DFT results

At the r2SCAN + spin-orbit coupling level, rhombohedral HfH2Se (space group R3m) shows a spin-splitting energy ΔE (VB) of 93 meV and a spin-orbit-induced spin splitting in the conduction band of 150 meV.